DFT results

Calculations on SnPt4S3Se7 (P3m1, no. 156) with r²SCAN+rVV10 yield a formation enthalpy of -0.45 eV atom⁻¹.
Calculations on SrNi3In2 (P6/mmm, no. 191) with DFT (r2SCAN) yield a L* of 72, a redness (a*) of 11, a color parameter b* of 3 and a CIE 1976 a,b chroma of 12.
Calculations on LaPdAu2 (Cmcm, no. 63) with DFT (r2SCAN) yield a shear elastic modulus of 26.1 GPa, a modulus of elasticity of 72.4 GPa, a Poisson's ratio ν of 0.39, a density ρ of 12.4 g/cm3, a bulk modulus B of 108 GPa and a universal elastic anisotropy index of 0.51.
Calculations on YNi3Al2 (P6/mmm, no. 191) with DFT (r2SCAN) yield a formation enthalpy of -0.60 eV atom⁻¹.
With DFT (r2SCAN), we obtain for Ti2Se3 (C2/m, no. 12) an orbital-resolved DOS at EF for Ti 3d (eV⁻¹ per Ti atom) of 0.98 and an orbital-resolved DOS at EF for Se 4p (eV⁻¹ per Se atom) of 0.10.
With hybrid DFT (HSE06), we obtain for YbPd5Al2 (I4/mmm) (remark: doubtful) an electronic density of states near the Fermi level (within about 0.2 eV) of 0.369 states/eV per atom.
Calculations on F on O's site next to N on O's site in rutile SnO2 (P42/mnm) with hybrid DFT (HSE06) (remark: F_O–N_O(+5) may not be converged; the host may rearrange around F_O–N_O(+5)) yield a transition level (+/5+) above Ev of 0.49 eV and a transition level (+/5+) below Ec of 2.35 eV.
With DFT (r2SCAN), we obtain for fluorite-type PtSn2 (Fm-3m, no. 225) a dν/dP of the highest-wavenumber mode of 3.3 cm-1/GPa, a Grüneisen constant of the highest-frequency vibration of 2.30, a lowest mode Grüneisen constant from 50 cm-1 upwards of 2.3 and a bulk modulus of 105 GPa.
Calculations on SrYCuS3 (P21/m, no. 11) with DFT (r2SCAN) yield a Cu–S nearest-neighbor distance of 2.33 Å, an Y–S nearest-neighbor distance of 2.70 Å and a Sr–S nearest-neighbor distance of 3.03 Å.
With r²SCAN+rVV10, we obtain for NaInSe2 (P-3m1, no. 164) (-3% biaxial strain in the (0001) plane) an energy relative to the unstrained structure of 17.23 meV/atom and an average in-plane stress (tensile positive) of -4.058 GPa.
With optB86b-vdW, we obtain for hcp Y (P63/mmc) an elastic stiffness coefficient c13 of 24.1 GPa. Experimentally, it has a C13 of 21 GPa.
With DFT (r2SCAN), we obtain for Hf2NiPd (C2/m, no. 12) a plasma frequency ωp of 3.08 eV, a square root of the mean-square Fermi velocity of 3.53 ×10⁵ m/s, a λ × ρ0 of 19.4 ×10⁻¹⁶ Ω m², a plasma frequency along the direction where it is lowest of 2.31 eV, a largest principal plasma frequency of 3.82 eV and a resistivity × MFP along the best axis of 12.7 ×10⁻¹⁶ Ω m².
Calculations on La2YNi (Cmcm, no. 63) with DFT (r2SCAN) yield a g(EF) of 0.88 per eV per atom.
Calculations on C4H9Cl3Sn (P21/m) with r²SCAN+rVV10 yield an average electron effective mass of 1.70 m₀.
Calculations on O on F's site in Sr6Al7O16F (I-42d) (in the growth that favours it most) with r²SCAN with HSE06 band edges (remark: further charges may be stable) yield a midgap formation energy of 1.19 eV.
With r²SCAN+rVV10, we obtain for Na3Mn2Te4 (C2/c, no. 15) a volume of 29.2 Å^3/atom.
With r²SCAN+D4, we obtain for CeNi2Al3 (P6/mmm) an a-axis length of 5.247 Å and a lattice constant c of 4.012 Å. When it is measured, a = 5.28, c = 4.04 Å (CaCu5 type superstructure).
Calculations on V4GaSn (P4/mmm, no. 123) with DFT (r2SCAN) yield a compression modulus of 118 GPa.
With DFT (r2SCAN), we obtain for YTa(PO4)2(SO4) (Cc) a main component Vzz of the EFG tensor at Y of 10.7 ×10²¹ V/m², an EFG asymmetry (Y) of 0.38, a main component Vzz of the EFG tensor at Ta of -21.8 ×10²¹ V/m², an EFG asymmetry (Ta) of 0.48, a modulus of the tantalum nuclear quadrupole coupling e²Qq/h of 1668 MHz and a max. NQR freq. (Ta) of 349 MHz.
Calculations on PoCl (C2/m) with r²SCAN+D3(BJ) yield a shortest bond length from Po to its first coordination sphere of 2.549 Å and a maximum first-shell bond length around polonium of 3.697 Å.
With DFT (r2SCAN), we obtain for AgV4S8 (Cm, no. 8) a maximum atomic magnetic moment μ_max of 1.41 μB, a μ_0M_s of 0.23 T and an abs((N_↑ − N_↓)/(N_↑ + N_↓)) at EF of 100 %.
With DFT (r2SCAN), we obtain for MgZnSi2P4 (I-4, no. 82) (remark: signs depend on the cell's orientation) an e14 component of the piezoelectric stress tensor of 0.09 C/m², an e15 component of the piezoelectric stress tensor of 0.05 C/m², an e31 component of the piezoelectric stress tensor of 0.05 C/m² and an e36 component of the piezoelectric stress tensor of 0.06 C/m².
Calculations on La2Rh3IrSb4 (P-4m2) with DFT (r2SCAN) yield a DOS(EF) (with SOC) of 0.57 per eV per atom.
With r²SCAN+rVV10, we obtain for C36H38N4O2 (C2, no. 5) an E_above_hull of 158 meV/atom, a cohesive energy Ec of 4.98 eV atom⁻¹ and a density ρ of 1.30 g/cm3.
With r²SCAN+U, we obtain for FeTi4(PO4)6 (P-1, no. 2) (at 300 K) a median free path ℓ of the phonons that carry heat of 13 nm, a median velocity of the phonons responsible for heat conduction of 3.3 km s⁻¹ and a median heat-carrier lifetime of 3.5 ps.
With DFT (LDA), we obtain for CrPbS2 (R-3m, no. 166) an electronic density of states near the Fermi level (within about 0.2 eV) of 0.555 states/eV per atom, a mean Fermi speed of 3.680 10⁵ m/s, a spin polarization near EF of 79.99 % and a largest atomic spin magnetic moment of 2.773 μB.
Calculations on Hf3Cu2Zn9 (Immm, no. 71) with DFT (r2SCAN) yield a mean Bader charge on hafnium atoms of 1.51 e, a mean Bader charge on copper atoms of -0.45 e and a mean Bader charge on zinc atoms of -0.40 e.
With DFT (r2SCAN), we obtain for tricalcium borate (Ca3(BO3)2) (P-1, no. 2) an average electron effective mass of 0.70 m₀.
Calculations on brownmillerite-type C2A with r²SCAN+rVV10 yield a formation enthalpy of -3.38 eV atom⁻¹. When Ca2Al2O5 (phase not stated) is measured, the formation enthalpy is -704 kcal/mol (298 K).
With DFT (r2SCAN), we obtain for Ba2SnS3F2 (Pnma) (at 300 K) a 50% quantile of the κL-weighted phonon frequency distribution for a 100 nm grain size of 47 cm⁻¹ and a 90% quantile of the κL-weighted phonon frequency distribution for a 100 nm grain size of 120 cm⁻¹.
With r²SCAN with HSE06 band edges, we obtain for an arsenic vacancy (V_As) in Ga5As3S3 (Pmm2, no. 25) (site 1c at 0.5 0 0.26) (remark: further charges may be stable) a transition level (-/+) above Ev of 0.66 eV, a transition level (-/+) below Ec of 1.05 eV, a transition level (3-/-) above Ev of 1.28 eV and a transition level (3-/-) below Ec of 0.43 eV.
With DFT (r2SCAN), we obtain for La2Zn7In (P-4m2, no. 115) a shear elastic modulus of 38.3 GPa, a modulus of elasticity of 98.0 GPa, a Poisson's ratio ν of 0.28, a density ρ of 7.00 g/cm3, a bulk modulus B of 74.1 GPa and a universal elastic anisotropy index of 0.59.